Calculated properties

When AgAlTe2 (No. 31) is calculated with WC (remark: doubtful: it includes the strain energy of another functional's geometry), the energy relative to the I-42d order is 76.24 meV/atom.